DFT results

Crystal  Symmetry  Case  Functional  Remark  Result
dysprosium oxide (Dy₂O₃)  Ia-3  Mg at the Dy position, position 8a, x/a = 0, y/b = 0, z/c = 0  hybrid DFT (HSE06)  further charges may be stable; 4f levels left out  double donor level (+1/+2) above E_v 0.49 eV; double donor level (+1/+2) below E_c 5.00 eV; transition level (-1/+1) above E_v 0.94 eV; transition level (-1/+1) below E_c 4.55 eV
BaSr₂NiO₄  C2/c  -  DFT (r2SCAN)  -  mean atomic volume 16.5 A^3/atom
FrYSe₂  R-3m  [11-20] axis strained uniaxially by +1.6%  DFT (PBEsol)  -  strain energy E_s 1.310 meV atom⁻¹; σ_uniaxial (tensile > 0) 0.816 GPa
iron(III) tantalate (FeTaO₄)  Pbcn  evaluated at temperature T = 300 K  r2SCAN+U  -  frequency at which the normalised accumulated lattice thermal conductivity reaches 50% 66 cm-1; frequency at which the normalised accumulated lattice thermal conductivity reaches 90% 195 cm-1
Ti₇WN₈  Fm-3m  -  DFT (r2SCAN)  -  average partial charge on titanium by Bader partitioning 1.83 e; average partial charge on tungsten by Bader partitioning 1.77 e; average partial charge on nitrogen by Bader partitioning -1.82 e
NiAs-type RhTe (10-10) grown on cubic ZnGa₂O₄ (110)  -  -  r2SCAN+rVV10  this method failed a lab check: work of separation  W_sep 0.918 J/m^2
Pt₆CuSb  P4/mmm  ordered P4/mmm structure with 67% unlike-atom pairs  hybrid DFT (HSE06)  doubtful: it includes the strain energy of another functional's geometry  energy relative to the ordered Fm-3m structure 3.276 meV atom⁻¹
Y₃GaSi₃  Imm2  -  DFT (r2SCAN)  -  plasma frequency along the a axis 4.3 eV; ħω_p,b 2.5 eV; c-axis plasma frequency 2.5 eV